Calculated properties

Experiment gives Ga2O3 (β, C2/m) a smallest direct gap of 4.9 eV (ARPES) and a band gap of 4.7 eV (approximate).
Task: estimate the HSE06 result for Ga2O3 (R-3).
Answer: computed minimum direct energy gap 4.85 eV and computed band-gap energy (incl. SOC) 4.61 eV

Q: What does r2SCAN+U give for tetragonal Ni2 O4 Zn1 (I4_1/a)?
A: The computed minimum direct energy gap is 0.59 eV.

Q: What does HSE06 give for Pb2PaBr8 (C2/m)?
A: The computed minimum direct energy gap is 2.99 eV.

Q: What does HSE06 give for triclinic C8H13CdCl2N5O4 (P-1)?
A: The computed minimum direct energy gap is 4.45 eV and the computed band-gap energy (incl. SOC) is 4.45 eV.

Task: estimate the HSE06 result for orthorhombic Mg2 O4 Pd1 (Cmmm).
Answer: computed minimum direct energy gap 3.41 eV and computed band-gap energy (incl. SOC) 3.41 eV

Task: estimate the HSE06 result for SrNdGaO4 (Pna21) (remark: 4f levels left out).
Answer: computed minimum direct energy gap 5.44 eV

Q: What does HSE06 give for MnIn2F6 (P-1)?
A: The computed minimum direct energy gap is 3.83 eV.

Q: What does r2SCAN+rVV10 give for monoclinic Cl7 Ga3 Zr1 (Cm)?
A: The computed minimum direct energy gap is 2.55 eV.